| formula | symmetry | method | remark | theoretical Eg^dir [eV] |
|---|---|---|---|---|
| ordered CaCuSb0.5As0.5 | P-6m2 | HSE06 | doubtful | 0.570 |